HfTiAs2 in P63mc was studied in r2SCAN, where its lightness (L*) equals 74, its redness (a*) equals 0.00, its CIELAB b* (+ yellow, − blue) equals 6 and its C* value in CIELAB color space equals 6.
Within r2SCAN, rhombohedral CaPd4AlSn2 in R-3m is found to have a lightness (L*) of 79, a redness (a*) of 6, a CIELAB b* (+ yellow, − blue) of 15 and a C* value in CIELAB color space of 16.
Within r2SCAN, orthorhombic YPd6Au5 in Cmmm is found to have a lightness (L*) of 78, a redness (a*) of 2, a CIELAB b* (+ yellow, − blue) of 1 and a C* value in CIELAB color space of 2.
orthorhombic Sr2Cu5Zn4 in Fmmm was studied in r2SCAN, where its lightness (L*) equals 88, its redness (a*) equals -1, its CIELAB b* (+ yellow, − blue) equals 12 and its C* value in CIELAB color space equals 12.
Within r2SCAN, monoclinic Sr3CuAu in C2/m is found to have a lightness (L*) of 84, a redness (a*) of -1, a CIELAB b* (+ yellow, − blue) of 8 and a C* value in CIELAB color space of 9.
Within r2SCAN, full-Heusler Ru2MnGe is found to have a lightness (L*) of 78, a redness (a*) of -1, a CIELAB b* (+ yellow, − blue) of 0.00 and a C* value in CIELAB color space of 1.
Within r²SCAN+rVV10, tetragonal Cu2InSnSe4 in I-42m is found to have a lightness (L*) of 60, a redness (a*) of -4, a CIELAB b* (+ yellow, − blue) of 2 and a C* value in CIELAB color space of 5.
tetragonal Nb5Ru4Si4 in I4/m was studied in r2SCAN, where its lightness (L*) equals 82, its redness (a*) equals -1, its CIELAB b* (+ yellow, − blue) equals 5 and its C* value in CIELAB color space equals 5.
orthorhombic ScMg2Ru in Immm was studied in r2SCAN, where its lightness (L*) equals 79, its redness (a*) equals 0.00, its CIELAB b* (+ yellow, − blue) equals -1 and its C* value in CIELAB color space equals 1.
Within r2SCAN, tetragonal La2Au4Ga3Sb in P-4m2 is found to have a lightness (L*) of 79, a redness (a*) of -2, a CIELAB b* (+ yellow, − blue) of 4 and a C* value in CIELAB color space of 4.
hexagonal Nb2CoAl3 in P63/mmc was studied in r2SCAN, where its lightness (L*) equals 78, its redness (a*) equals 0.00, its CIELAB b* (+ yellow, − blue) equals 2 and its C* value in CIELAB color space equals 2.
Within r2SCAN, BaPd2Au3 in P6/mmm is found to have a lightness (L*) of 75, a redness (a*) of 1, a CIELAB b* (+ yellow, − blue) of -1 and a C* value in CIELAB color space of 2.
tetragonal SrY2Mg3 in P4/mmm was studied in r2SCAN, where its lightness (L*) equals 77, its redness (a*) equals 0.00, its CIELAB b* (+ yellow, − blue) equals 1 and its C* value in CIELAB color space equals 1.
tetragonal Zr2Cu2In in P4/mbm was studied in r2SCAN, where its lightness (L*) equals 79, its redness (a*) equals -2, its CIELAB b* (+ yellow, − blue) equals 4 and its C* value in CIELAB color space equals 4.
Within r2SCAN, Sc2Pt2Ge3 in Cmcm is found to have a lightness (L*) of 75, a redness (a*) of 2, a CIELAB b* (+ yellow, − blue) of 0.00 and a C* value in CIELAB color space of 2.
Within r2SCAN, Sr2Y2Si2O in I4/mmm is found to have a lightness (L*) of 68, a redness (a*) of -1, a CIELAB b* (+ yellow, − blue) of -8 and a C* value in CIELAB color space of 8.
rhombohedral BaZr4S8 in R-3m was studied in r²SCAN+rVV10, where its lightness (L*) equals 56, its redness (a*) equals -5, its CIELAB b* (+ yellow, − blue) equals -14 and its C* value in CIELAB color space equals 15.
rhombohedral FePd2Ag in R3m was studied in r2SCAN, where its lightness (L*) equals 80, its redness (a*) equals 1, its CIELAB b* (+ yellow, − blue) equals 4 and its C* value in CIELAB color space equals 4.
Within r2SCAN, V5Co in Cmmm is found to have a lightness (L*) of 81, a redness (a*) of 1, a CIELAB b* (+ yellow, − blue) of 4 and a C* value in CIELAB color space of 4.
Within r2SCAN, tetragonal Ca2Au4Al3Ge in P-4m2 is found to have a lightness (L*) of 87, a redness (a*) of -1, a CIELAB b* (+ yellow, − blue) of 9 and a C* value in CIELAB color space of 9.
Within r2SCAN, Sc2CoSn6 in Cmmm is found to have a lightness (L*) of 80, a redness (a*) of 0.00, a CIELAB b* (+ yellow, − blue) of 2 and a C* value in CIELAB color space of 2.
Within r2SCAN, cubic CaB6 in Pm-3m is found to have a lightness (L*) of 62, a redness (a*) of -1, a CIELAB b* (+ yellow, − blue) of -7 and a C* value in CIELAB color space of 7.
Within r2SCAN, rhombohedral Mg4PdAg2 in R-3m is found to have a lightness (L*) of 90, a redness (a*) of 3, a CIELAB b* (+ yellow, − blue) of 11 and a C* value in CIELAB color space of 12.
tetragonal LaPdPt2 in P4/mmm was studied in r2SCAN, where its lightness (L*) equals 78, its redness (a*) equals -2, its CIELAB b* (+ yellow, − blue) equals 2 and its C* value in CIELAB color space equals 3.
Within r2SCAN, tetragonal YSc4Rh5 in P4/mmm is found to have a lightness (L*) of 74, a redness (a*) of 4, a CIELAB b* (+ yellow, − blue) of 21 and a C* value in CIELAB color space of 21.
Within r2SCAN, cubic Co2PdSe4 in Fd-3m is found to have a lightness (L*) of 76, a redness (a*) of -3, a CIELAB b* (+ yellow, − blue) of 4 and a C* value in CIELAB color space of 5.
orthorhombic Ca2Rh2In in Immm was studied in r2SCAN, where its lightness (L*) equals 76, its redness (a*) equals 0.00, its CIELAB b* (+ yellow, − blue) equals 0.00 and its C* value in CIELAB color space equals 0.00.
delta′-LiAl3 in Pm-3m was studied in r2SCAN, where its lightness (L*) equals 90, its redness (a*) equals 0.00, its CIELAB b* (+ yellow, − blue) equals -4 and its C* value in CIELAB color space equals 4.
tetragonal Ca2Rh5B2Sb in P4/mbm was studied in r2SCAN, where its lightness (L*) equals 76, its redness (a*) equals -2, its CIELAB b* (+ yellow, − blue) equals 6 and its C* value in CIELAB color space equals 6.
Within r2SCAN, BaAgSi in P213 is found to have a lightness (L*) of 75, a redness (a*) of -4, a CIELAB b* (+ yellow, − blue) of -1 and a C* value in CIELAB color space of 4.
Within r2SCAN, orthorhombic Zr3N in Cmme is found to have a lightness (L*) of 80, a redness (a*) of 0.00, a CIELAB b* (+ yellow, − blue) of 2 and a C* value in CIELAB color space of 2.
tetragonal RuZnGe4 in I4/mcm was studied in r2SCAN, where its lightness (L*) equals 80, its redness (a*) equals 1, its CIELAB b* (+ yellow, − blue) equals -1 and its C* value in CIELAB color space equals 1.